Computed values

| crystal | space group | theory | remark | result |
|---|---|---|---|---|
| Hf3HgB4 | R-3m, No. 166 | DFT-r2SCAN | - | unit cell volume (hexagonal axes) 305.3 Å³; number of formula units Z 3 |
| BeZn5 | R32 | DFT-PBEsol | - | volume of the unit cell (hexagonal axes) 235.1 Å³; number of atoms in the cell 18; volume per atom 13.06 Å³ |
| Cs5Co2O7 | Fmm2, No. 42 | r2SCAN+U | - | unit cell volume (56 atoms) 1380 Å³; volume per atom 24.64 Å³ |
| W2TiAl | P4_2/mmc, No. 131 | DFT-PBEsol | - | unit cell volume (Z = 2) 122.4 Å³ |
| rhombohedral LaFeO3 | - | r2SCAN+rVV10 | - | unit cell volume (hexagonal axes, 30 atoms) 362.1 Å³; volume per atom 12.07 Å³ |
| In2Ga2SeTe3 | Fmm2, No. 42 | PET-OMAD-S+D3(BJ) (machine-learned potential) | - | conventional cell volume 818.9 Å³; number of atoms in the cell 32 |
| UNi3B2 | P6/mmm, No. 191 | DFT-r2SCAN | - | volume of the unit cell (6 atoms) 66.48 Å³ |
| Sr2Cu2HgO2Se2 | I4/mmm | DFT-r2SCAN | - | unit-cell volume (Z = 2) 340.3 Å³ |
| Al3Ga3P2As3Sb | Cm, No. 8 | DFT-PBEsol | - | unit-cell volume 547.9 Å³; number of formula units Z 2; volume per atom 22.83 Å³ |
| Ga2CrTeO8 | Cmmm, No. 65 | DFT-PBEsol | doubtful: the cell isn't fully relaxed | unit cell volume (24 atoms) 246.1 Å³ |
| TbInO3 | P63cm | r2SCAN+D4 | - | unit-cell volume 420.9 Å³; number of atoms in the cell 30 |
| Nb2ZrN3 | I4/mmm | revTPSS | - | unit-cell volume 136.1 Å³; number of atoms in the cell 12 |
| Mg2GaBiO6 | R3, No. 146 | PBEsol+D3(BJ) | - | unit cell volume (hexagonal axes, Z = 3) 332.0 Å³; volume per atom 11.07 Å³ |
| In4SbAs3 | P-43m, No. 215 | r2SCAN+rVV10 | - | unit cell volume 237.8 Å³; number of formula units Z 1 |
| Li2WO4 | I41/amd | DFT-r2SCAN | - | conventional cell volume 1193 Å³; number of atoms in the cell 112; volume per atom 10.65 Å³ |
| KBiO2 | P4mm, No. 99 | DFT (LDA) | - | unit cell volume (4 atoms) 65.57 Å³ |
| Na3AuTe2 | R-3c, No. 167 | DFT-PBEsol | - | conventional cell volume (hexagonal axes, Z = 6) 1103 Å³; volume per atom 30.64 Å³ |
| MoRu2Al | Fm-3m | DFT-PBEsol | - | volume of the conventional unit cell (16 atoms) 222.0 Å³ |
| SiSe4 | P-4, No. 81 | r2SCAN+rVV10 | - | unit cell volume 131.4 Å³; number of atoms in the cell 5 |
| AlBN2 | P-3m1 | DFT (LDA) | - | unit cell volume (Z = 2) 90.59 Å³ |
| V6CrRu5 | Immm, No. 71 | r2SCAN+rVV10 | - | conventional cell volume (Z = 2) 312.2 Å³; volume per atom 13.01 Å³ |
| cubic HgF2 | - | r2SCAN+rVV10 | - | unit cell volume 168.2 Å³; number of formula units Z 4 |
| Sc4FeBi | C2/c, No. 15 | DFT-r2SCAN | - | conventional cell volume (Z = 4) 549.1 Å³ |
| In4AlGaSe3S3 | Cm, No. 8 | SevenNet-l3i5+D3(BJ) (machine-learned potential) | doubtful: it relaxed to a cell whose proportions differ from the given one's by over 8% | unit cell volume 544.9 Å³; number of atoms in the cell 24 |